vanadium(V) oxide [Fdd2] by r2SCAN+U => unit-cell volume 1083 Å³, number of formula units Z 8, volume per atom 19.34 Å³
K3H2At3 [P-1] by r2SCAN+rVV10 => cell volume 311.0 Å³, number of formula units Z 1
K4SiGeSb4 [I222] by SevenNet-0 (machine-learned potential) => cell volume V 764.7 Å³, number of formula units Z 2
CoAuNi [I4mm] by r²SCAN => unit cell volume (Z = 2) 78.66 Å³
ScHf2N3 [P6_3mc] by r²SCAN => cell volume V 138.2 Å³, number of atoms in the cell 12
Nb2Rh2In [I4/mmm] by GGA-PBEsol => cell volume 165.3 Å³, number of formula units Z 2
Y5GaSe5 [C2/m] by r2SCAN+rVV10 => volume of the conventional unit cell 577.7 Å³, number of formula units Z 2, volume per atom 26.26 Å³
Hf2TiC2O [I4/mmm] by MACE-MPA-0 (machine-learned potential) => unit cell volume (Z = 2) 139.5 Å³